{"compound": "2H-CSi", "system": "electrons in the conduction band", "method": "r2SCAN+SOC", "maximum PF/τ at 600 K with a Seebeck coefficient of at least 100 μV/K in magnitude [×10¹⁰ W/(m K² s)]": 15, "maximum PF/τ at 900 K with a Seebeck coefficient of at least 100 μV/K in magnitude [×10¹⁰ W/(m K² s)]": 30}
{"compound": "Al2Ge2O7", "space_group": "C2/c, monoclinic", "system": "electrons in the conduction band", "method": "r2SCAN+SOC", "maximum power factor per unit relaxation time (PF/τ) at 300 K [×10¹⁰ W/(m K² s)]": 2.6, "maximum power factor per unit relaxation time (PF/τ) at 600 K [×10¹⁰ W/(m K² s)]": 7.3, "maximum power factor per unit relaxation time (PF/τ) at 900 K [×10¹⁰ W/(m K² s)]": 13}
{"compound": "InS2Sc", "space_group": "R3m, rhombohedral", "system": "p-type transport", "method": "r2SCAN+SOC", "remark": "The undoped crystal's own electrons and holes change the coefficient by 10 μV/K or more up to 10¹⁸ per cm³ at 600 K and up to 10¹⁹ at 900 K, and the second set's often at heavier doping and lower temperature too. Those values hang on the gap, and on giving electrons and holes the same relaxation time. r2SCAN usually makes a gap too narrow. HSE06 gives these bands a gap of 0.88 eV", "maximum power factor per unit relaxation time (PF/τ) at 300 K [×10¹⁰ W/(m K² s)]": 3.6, "maximum power factor per unit relaxation time (PF/τ) at 600 K [×10¹⁰ W/(m K² s)]": 9.3, "maximum power factor per unit relaxation time (PF/τ) at 900 K [×10¹⁰ W/(m K² s)]": 16}
{"compound": "CuMo2O8Sb", "space_group": "C2/c, monoclinic", "system": "electrons in the conduction band", "method": "r2SCAN+SOC", "remark": "The undoped crystal's own electrons and holes change the coefficient by 10 μV/K or more up to 10¹⁸ per cm³ at 600 K and up to 10²⁰ at 900 K, and the second set's often at heavier doping and lower temperature too. Those values hang on the gap, and on giving electrons and holes the same relaxation time. r2SCAN usually makes a gap too narrow. HSE06 gives these bands a gap of 1.51 eV", "maximum power factor per unit relaxation time (PF/τ) at 300 K [×10¹⁰ W/(m K² s)]": 10, "maximum power factor per unit relaxation time (PF/τ) at 600 K [×10¹⁰ W/(m K² s)]": 17, "maximum power factor per unit relaxation time (PF/τ) at 900 K [×10¹⁰ W/(m K² s)]": 20}
{"compound": "NiPTa", "space_group": "Pnma, orthorhombic", "system": "electrons in the conduction band", "method": "r2SCAN+SOC", "remark": "The undoped crystal's own electrons and holes change the coefficient by 10 μV/K or more up to 10²⁰ per cm³ at 300 K, up to 10²¹ at 600 K and up to 10²¹ at 900 K, and the second set's often at heavier doping and lower temperature too. Those values, of which some even have their sign reversed, hang on the overlap, and on giving electrons and holes the same relaxation time. r2SCAN can close a real gap. HSE06 gives these bands no gap", "maximum power factor per unit relaxation time (PF/τ) at 300 K [×10¹⁰ W/(m K² s)]": 17, "maximum power factor per unit relaxation time (PF/τ) at 600 K [×10¹⁰ W/(m K² s)]": 24, "maximum power factor per unit relaxation time (PF/τ) at 900 K [×10¹⁰ W/(m K² s)]": 14}
{"compound": "CsCO2N5", "space_group": "C2/c", "system": "electrons", "method": "r2SCAN+SOC", "remark": "The electrons are so heavy that they may hop rather than move in bands, which the calculation assumes", "maximum power factor per unit relaxation time (PF/τ) at 600 K [×10¹⁰ W/(m K² s)]": 4.4, "maximum power factor per unit relaxation time (PF/τ) at 900 K [×10¹⁰ W/(m K² s)]": 4.2}
{"compound": "Cu2MgO4", "space_group": "I4_1/a, tetragonal", "system": "electrons in the conduction band", "method": "r2SCAN+SOC", "remark": "The undoped crystal's own electrons and holes change the coefficient by 10 μV/K or more up to 10¹⁹ per cm³ at 900 K, and the second set's often at heavier doping and lower temperature too. Those values hang on the gap, and on giving electrons and holes the same relaxation time. r2SCAN usually makes a gap too narrow", "maximum power factor per unit relaxation time (PF/τ) at 300 K [×10¹⁰ W/(m K² s)]": 6.5, "maximum power factor per unit relaxation time (PF/τ) at 600 K [×10¹⁰ W/(m K² s)]": 16, "maximum power factor per unit relaxation time (PF/τ) at 900 K [×10¹⁰ W/(m K² s)]": 25}
{"compound": "GeSb2Se4", "space_group": "R-3m, rhombohedral", "system": "electrons in the conduction band", "method": "HSE06+SOC", "maximum PF/τ at 300 K with a Seebeck coefficient of at least 100 μV/K in magnitude [×10¹⁰ W/(m K² s)]": 1.9}
{"compound": "Zn4O3S", "space_group": "I-42m", "system": "electrons", "method": "HSE06+SOC", "maximum power factor per unit relaxation time (PF/τ) at 300 K [×10¹⁰ W/(m K² s)]": 1.9, "maximum power factor per unit relaxation time (PF/τ) at 600 K [×10¹⁰ W/(m K² s)]": 5.3, "maximum power factor per unit relaxation time (PF/τ) at 900 K [×10¹⁰ W/(m K² s)]": 9.6}